Simulation summary

formula  symmetry  theory  lowest optical phonon at the zone centre (negative if imaginary) [cm⁻¹]
ScCrC2  P4/nmm, tetragonal  r2SCAN meta-GGA  114.5